Formula, Space group, Functional, Result
GaAlP2, P3m1, PET-OMat-S (machine-learned potential), cell volume V 334.3 Å³; number of formula units Z 4
SrRuSi2, P21/m, r2SCAN+rVV10, cell volume V 152.9 Å³; number of atoms in the cell 8
Sr3Mg2Li2As4, P-3m1, HSE06, cell volume V 266.8 Å³; number of formula units Z 1
SnO2, Pbca, PET-OMat-S (machine-learned potential), cell volume V 316.5 Å³; number of formula units Z 8